formula; symmetry; method; remark; result
Cs4Sb2O5; Cm; r2SCAN+rVV10; -; "unit cell volume 579.9 Å³; number of formula units Z 2"
Tc5Si3; #140; PBEsol; -; "unit-cell volume 421.1 Å³; number of atoms in the cell 32"
Sr2ZrRuO6; Pmna; SevenNet-l3i5 (machine-learned potential); -; "conventional cell volume 270.0 Å³; number of formula units Z 2; volume per atom 13.50 Å³"
CuMoO4-III; P-1; r2SCAN; -; "unit-cell volume 133.6 Å³; number of atoms in the cell 12"
SrSnSe2; #8; HSE06; -; "unit-cell volume 238.9 Å³; number of formula units Z 2; volume per atom 29.86 Å³"
Nb2Si; I4/mcm; BLYP; -; cell volume V (12 atoms) 205.5 Å³
K2TeBr3Cl3; #8; PBEsol; -; unit cell volume (Z = 2) 561.6 Å³
MnNiO2; #123; PBEsol; -; volume of the conventional unit cell (4 atoms) 37.51 Å³
CdZnSe2; #123; r2SCAN; -; volume of the unit cell (4 atoms) 84.16 Å³
Ta3NbRu6; #38; PBEsol; -; "volume of the unit cell 306.3 Å³; number of formula units Z 2"
rutile (titanium(IV) oxide); -; PET-MAD-S 1.6 (machine-learned potential); -; "unit cell volume 62.39 Å³; number of atoms in the cell 6; volume per atom 10.40 Å³"
CoCuSn2; I-4m2; r2SCAN; doubtful; cell volume V (8 atoms) 137.2 Å³
Th5O8Te2; #139; r2SCAN+rVV10; -; "cell volume V 541.5 Å³; number of formula units Z 2"
MgGaBi; #216; PET-OMat-S (machine-learned potential); -; unit cell volume (12 atoms) 330.0 Å³
GeCl4 (tetrachlorogermane); #121; r2SCAN+D3(BJ); -; unit cell volume (Z = 2) 291.9 Å³
telluropalladinite (Pd9Te4); -; r2SCAN; -; "volume of the unit cell 947.4 Å³; number of atoms in the cell 52"